Computed values

SrPbF6 (R-3) | PBEsol | lowest Γ-point phonon frequency excluding acoustic modes (imaginary reported as negative): 79.40 cm-1 | relative permittivity εr (electronic contribution, averaged over directions): 2.845 | directionally averaged long-wavelength refractive index: 1.687 | signed birefringence (nε − nω): 0.093
FeSi2 (Fm-3m) | r2SCAN | lowest Γ-point phonon frequency excluding acoustic modes (imaginary reported as negative): 308.8 cm-1
Cr3Si (Fm-3m) | MACE-MPA-0 (machine-learned potential) | lowest Γ-point phonon frequency excluding acoustic modes (imaginary reported as negative): 140.4 cm-1
TiWCr2 (Fm-3m) | LDA | lowest Γ-point phonon frequency excluding acoustic modes (imaginary reported as negative): 227.3 cm-1
fluorite CdF2 (Fm-3m), -2.25% uniaxial strain along [111] | r2SCAN | lowest Γ-point phonon frequency excluding acoustic modes (imaginary reported as negative): 224.5 cm-1
Rb2AuH5 (I4mm), +3.6% biaxial strain in the (001) plane | HSE06 | lowest Γ-point phonon frequency excluding acoustic modes (imaginary reported as negative): 56.56 cm-1
TaVGa (Imma), -1% biaxial strain in the (100) plane | HSE06 | lowest Γ-point phonon frequency excluding acoustic modes (imaginary reported as negative): 120.9 cm-1
pyrochlore Sc2Si2O7 | rigid-ion Morse (force field) | lowest Γ-point phonon frequency excluding acoustic modes (imaginary reported as negative): -82.60 cm-1
SrLaPSe (R3m), -0.8% biaxial strain in the (0001) plane | PBEsol | lowest Γ-point phonon frequency excluding acoustic modes (imaginary reported as negative): 98.34 cm-1
anti-CdI2-type Ti2O (P-3m1), -1% uniaxial strain along [1-100] | SevenNet-l3i5 (machine-learned potential) | lowest Γ-point phonon frequency excluding acoustic modes (imaginary reported as negative): 186.4 cm-1
SrCoF6 (R-3m), +2.25% uniaxial strain along [1-100], other dimensions held | PET-OMat-S (machine-learned potential) | lowest Γ-point phonon frequency excluding acoustic modes (imaginary reported as negative): -37.80 cm-1
ZrTi2Ni3Si3 (P3m1), +3% biaxial strain in the (0001) plane, other dimensions held | r2SCAN | lowest Γ-point phonon frequency excluding acoustic modes (imaginary reported as negative): 113.6 cm-1
N (C2221), at 3 GPa | rVV10 (remark: doubtful: two programs disagree under rVV10) | lowest Γ-point phonon frequency excluding acoustic modes (imaginary reported as negative): 60.91 cm-1
Ta2Co (I4/mcm) | vdW-DF-cx | lowest Γ-point phonon frequency excluding acoustic modes (imaginary reported as negative): 101.2 cm-1
Sr2SeTe (P4/mmm) | r2SCAN | lowest Γ-point phonon frequency excluding acoustic modes (imaginary reported as negative): 56.48 cm-1 | orientation-averaged phonon thermal conductivity at 300 K: 5.435 W/(m·K) | phonon thermal conductivity κph in the plane normal to c at 300 K: 5.715 W/(m·K) | κL,c(300 K): 4.874 W/(m·K) | average κL at 300 K (isotopically pure): 5.557 W/(m·K)
ZrS2 (P63mc) | BEEF-vdW | lowest Γ-point phonon frequency excluding acoustic modes (imaginary reported as negative): 14.52 cm-1
HfTi2V6Mn3 (Immm), -1.2% biaxial strain in the (001) plane | PBEsol | lowest Γ-point phonon frequency excluding acoustic modes (imaginary reported as negative): 133.2 cm-1
Pb2HfGeN4 (Cm), on the lattice of Sn2HfGeN4 | SevenNet-0 (machine-learned potential) | lowest Γ-point phonon frequency excluding acoustic modes (imaginary reported as negative): 42.62 cm-1
Na5BrI4 (I4/mmm) | PET-MAD-S 1.6 (machine-learned potential) | lowest Γ-point phonon frequency excluding acoustic modes (imaginary reported as negative): 30.39 cm-1
Rb2SeF6 (Fm-3m) | PBEsol | lowest Γ-point phonon frequency excluding acoustic modes (imaginary reported as negative): 45.66 cm-1
Mg2CoSn (P63/mmc), -1% uniaxial strain along [11-20] | HSE06 | lowest Γ-point phonon frequency excluding acoustic modes (imaginary reported as negative): 85.08 cm-1
CsHF (C2/m), at 3 GPa | SOGGA | lowest Γ-point phonon frequency excluding acoustic modes (imaginary reported as negative): 34.18 cm-1 | relative permittivity εr (electronic contribution, averaged over directions): 2.553 | directionally averaged long-wavelength refractive index: 1.598
CdSnPAs (I212121), +1% biaxial strain in the (100) plane | PBEsol | lowest Γ-point phonon frequency excluding acoustic modes (imaginary reported as negative): 48.75 cm-1
RbPtO6I (P312), +1.6% biaxial strain in the (11-20) plane | PBEsol | lowest Γ-point phonon frequency excluding acoustic modes (imaginary reported as negative): 59.50 cm-1 | relative permittivity εr (electronic contribution, averaged over directions): 4.145 | directionally averaged long-wavelength refractive index: 2.036